First-principles data

Calculations on H6O2ICl (space group R3m) (-3% biaxial strain in the (0001) plane, other dimensions held) with rVV10 yield a frequency of the lowest Γ-point optical mode (negative values denote imaginary frequencies) of 85.79 cm^-1.

Calculations on GaAl3SbPAs2 (space group Imm2) (Imm2 ordering, 100% unlike pairs) with BEEF-vdW yield a computed energy gap of 0.70 eV.

Calculations on Pd4ZnAl (space group Pnma) with DFT (r2SCAN) yield a mean Bader effective charge QB of Pd of -0.61 e, a mean Bader effective charge QB of Zn of 0.47 e and a mean Bader effective charge QB of Al of 1.98 e.

With r²SCAN+rVV10, we obtain for C18H38N4O7 (space group C2) a ΔE(VB1–VB2) of 0.04 eV.

Calculations on Rb3Y3SnSe8 (space group R-3m) with r²SCAN+rVV10 yield a rubidium 4p occupation number per atom of 6.0, a centroid of the occupied Rb 4p PDOS (E_VBM = 0) of -10.48 eV, an yttrium 4d occupation number per atom of 1.7, a tin 5s occupation number per atom of 1.3, a centroid of the occupied Sn 5s PDOS (E_VBM = 0) of -7.08 eV and a tin 5p occupation number per atom of 2.0.

Calculations on Ti2V2Ru (space group I4/mmm) with r²SCAN + spin-orbit coupling yield a V orbital moment for magnetization along the c axis of -0.018 μ_B and a V orbital magnetic moment (spin quantization axis along [1 −1 0]) of -0.016 μ_B.

Calculations on NaTlNpF6 (space group P-31c) with r²SCAN+U yield an E_hull of 66 meV/atom and a D_calc of 5.32 g/cm³.

With r²SCAN+D4, we obtain for LaVO4 (space group P21/c) a heat of formation of -3.32 eV atom⁻¹.